Calculated properties

## Rb2LaPuO6 [Fm-3m, no. 225]
r²SCAN shifted to the HSE06 gap results
photon energy at which the direct absorption coefficient reaches 10 μm⁻¹: 3.47 eV
α at 589 nm (direct transitions only): 0.00 per μm
limiting efficiency of a 0.5-micrometre-thick solar cell based on the direct absorption spectrum: 1.8 %

## La3YO6 [Ia-3, no. 206]
r²SCAN shifted to the HSE06 gap results
photon energy at which the direct absorption coefficient reaches 10 μm⁻¹: 5.65 eV
α at 589 nm (direct transitions only): 0.00 per μm
limiting efficiency of a 0.5-micrometre-thick solar cell based on the direct absorption spectrum: 0.0 %

## cubic yttrium hydride oxide [F-43m, no. 216]
r²SCAN shifted to the HSE06 gap results
photon energy at which the direct absorption coefficient reaches 10 μm⁻¹: 5.46 eV
α at 589 nm (direct transitions only): 0.00 per μm
limiting efficiency of a 0.5-micrometre-thick solar cell based on the direct absorption spectrum: 0.0 %

## Cs2KYbF6 [Fm-3m, no. 225]
r²SCAN shifted to the HSE06 gap results
photon energy at which the direct absorption coefficient reaches 10 μm⁻¹: 10.33 eV
α at 589 nm (direct transitions only): 0.00 per μm
limiting efficiency of a 0.5-micrometre-thick solar cell based on the direct absorption spectrum: 0.0 %